Formula; Symmetry; System; expt.; Functional; Remark; Result
C26H26N2S4; P1; -; -; r2SCAN+rVV10; -; E_form 0.0 eV per atom
BaIn2Te4; Cccm; -; -; r2SCAN+rVV10; -; calculated VBM–CBM gap 1.2 eV
BaRuO5; R-3c; -; -; r2SCAN shifted to the HSE06 gap; -; "ordinary refractive index at 589 nm 3.17; refractive index n_c at 589 nm 2.63"
YRhGa4; Pmma; -; -; r²SCAN; -; "bare conduction-electron plasma energy E_p 3.02 eV; lowest unscreened intraband plasma energy over electric-field directions 2.83 eV; lowest plasmon energy ħω_pl 14.64 eV; percentage of solar radiation absorbed by an opaque slab 42 %; VLT (10 nm film) 14 %; width of the photon-energy range with hyperbolic dispersion 0.00 eV"
CsGdSe4; P4/nbm; -; -; HSE; -; calculated E_g^dir 2.02 eV
Rb2Ce(BO3)2; R-3m; -; -; r²SCAN; -; "Rb 4p PDOS per atom integrated over occupied states 6.0; Rb 4p-band center vs. VBM (occupied states) -9.33 eV; Ce 5d PDOS per atom integrated over occupied states 1.5; Ce 5d-band center vs. VBM (occupied states) -3.52 eV; Ce 4f PDOS per atom integrated over occupied states 0.9; Ce 4f-band center vs. VBM (occupied states) -1.83 eV"
KCuZrS3; Cmcm; point defect F_S, 8f site at (0, 0.38, 0.55), most favorable growth conditions for the defect; -; r2SCAN with HSE06 band edges; further charges may be stable; defect formation enthalpy with the Fermi energy at midgap 0.79 eV
potassium pentafluoroaluminate; P4/mmm; -; -; r²SCAN; -; "lowest zone-centre optic mode frequency (negative when imaginary) 99.02 cm-1; average high-frequency dielectric constant 1.808; direction-averaged n(0) 1.345; signed birefringence (n_ε − n_ω) 0.023"
LuCo3; R-3m; -; -; r²SCAN; -; density 10.4 g cm⁻³
InAl3PSb3; R3m; -3% uniaxial strain along [11-20]; -; GGA-PBEsol; -; lowest zone-centre optic mode frequency (negative when imaginary) 37.35 cm-1
TiSnF6; P-43m; -; -; r²SCAN; -; "density 2.90 g cm⁻³; energy of cohesion 4.84 eV per atom"
Mo2SiO4; Fddd; -; -; r2SCAN+U; -; magnetic moment per atom 0.0 μ_B/atom
La15Y4Sc; P4/mmm; -; -; r²SCAN; -; magnetic moment per atom 0.0 μ_B/atom
Cu2CdGeSeS3; Cm; point defect H_i, in the growth limit that most favours this defect; -; r2SCAN with HSE06 band edges; -; defect formation enthalpy with the Fermi energy at midgap 1.57 eV
GeSi3; P-4m2; -; -; r²SCAN; -; "most intense Raman peak 495 cm-1; integrated intensity of the strongest Raman line as a percentage of the total 30; scattering efficiency per unit path length and solid angle of the strongest Raman peak 2700 ×10⁻⁹ per cm per sr; total Raman scattering efficiency S 9200 ×10⁻⁹ per cm per sr; average high-frequency dielectric constant ε_∞ 12.33"
RbBaBiO4; I4mm; -; -; r²SCAN; -; "Rb 4p PDOS per atom integrated over occupied states 6.0; Rb 4p-band center vs. VBM (occupied states) -8.83 eV; Ba 5p PDOS per atom integrated over occupied states 5.9; Ba 5p-band center vs. VBM (occupied states) -10.58 eV; Bi 6s PDOS per atom integrated over occupied states 1.0; Bi 6s-band center vs. VBM (occupied states) -8.35 eV"
Nb2Mo2C3; C2/m; -; -; r²SCAN; -; "G 124 GPa; E-modulus 316 GPa; lateral contraction ratio ν 0.27; density 8.10 g cm⁻³; bulk modulus under hydrostatic loading 214 GPa; universal anisotropy 1.7"
Ca3Ni8Pd; R-3m; -; -; r²SCAN; -; site-projected magnetic moment of Pd 0.03 μB
RbInCl2F2; P4/mmm; -; -; r2SCAN+rVV10; -; "unsigned quadrupole coupling constant (QCC) of In 57.4 MHz; highest-frequency In NQR line 9.57 MHz; EFG V_zz (Cl) 10.8 ×10²¹ V/m²; EFG asymmetry parameter η at the Cl site 0.00; unsigned quadrupole coupling constant (QCC) of Cl 21.4 MHz; highest-frequency Cl NQR line 10.7 MHz"
ZnVF6; R-3m; -; -; r²SCAN; without LO-TO splitting; highest-frequency Γ mode without LO–TO splitting 644 cm-1
MgSnAsP; I212121; -; -; r2SCAN+rVV10 and r2SCAN; -; "centre of the most intense infrared absorption band 344 cm-1; integrated IR intensity (strongest peak) 337 km/mol; infrared intensity sum 1305 km/mol; wavenumber of the highest-lying longitudinal polar phonon 373 cm-1"
Ni2Cu2Zn7; Imm2; -; -; r²SCAN; -; E_form -0.1 eV per atom
MgZrRh2; P4/mmm; (102) facet; -; r²SCAN; -; work function 4.0 eV
MgAu2In; Pm; -; -; r²SCAN; -; calculated VBM–CBM gap 0.0 eV
CsCl-type rubidium fluoride; -; -; "RbF (NaCl structure, Fm-3m): band gap = 10.3 eV; RbF (phase not stated): band gap = 10.3 eV (single crystal, direct)"; HSE; -; "calculated E_g^dir 8.40 eV; calculated fundamental gap including spin–orbit effects 8.37 eV"
Y8Sn3Te4Se; R-3m; -; -; r2SCAN+rVV10; -; "G 38.9 GPa; E-modulus 96.6 GPa; lateral contraction ratio ν 0.24; density 5.94 g cm⁻³; bulk modulus under hydrostatic loading 62.7 GPa; universal anisotropy 1.1"
aluminogermanate sodalite Na4Al3Ge3O12Br; -; -; -; r²SCAN; -; E_form -2.4 eV per atom
TmPtSb; F-43m; for T = 300 K; -; r²SCAN; -; "lattice thermal conductivity 7.2 W/m-K; k_L (no isotope scattering) 7.3 W/m-K; phonon thermal conductivity κ_ph in grains of size 100 nm 4.8 W/m-K; phononic thermal diffusivity 4.1 mm²/s; volumetric heat capacity at constant volume 1.75 MJ/(m³ K); mode-heat-capacity-weighted average anharmonic linewidth as a percentage of frequency 0.74"
Ni8IrS8; Fm-3m; -; -; r²SCAN; -; "ε′(633 nm) 0.24; optical dielectric constant (imaginary part, 633 nm) 23"
Sr4GeTeI2; P2/m; neutral point defect Te_Sr (next to 2 Ge, 3 I and 1 Te), periodic cell with 32 atoms; -; r2SCAN+D3(BJ); -; "calculated largest energy gap near the Fermi level 0.600 eV; calculated occupied-unoccupied gap 0.600 eV"
ScFeSi; I4/mmm; -; -; r²SCAN; -; "bare plasma frequency ω_pl 3.20 eV; √⟨v_F²⟩ 3.20 ×10⁵ m/s; ρ_0 × λ 16.2 ×10⁻¹⁶ Ω m²; ω_p,min 3.16 eV; maximum plasma frequency 3.26 eV; product of resistivity and electron mean free path along the most favourable axis 16.2 ×10⁻¹⁶ Ω m²"
Ag3NbSe4; P-43m; -; -; rMS-RPBEl; -; direction-averaged hole mass m_h (harmonic mean) 0.667 m₀